HgCd4Se2Te3 (Imm2) was studied in DFT (r2SCAN), where its unit cell volume equals 654.4 Å³ and its number of formula units Z equals 2.